GGA-PBEsol predicts that tetragonal BInPtRh₂ (space group P4/mmm) has a lowest optical phonon at the zone centre (negative if imaginary) of 86.14 cm⁻¹.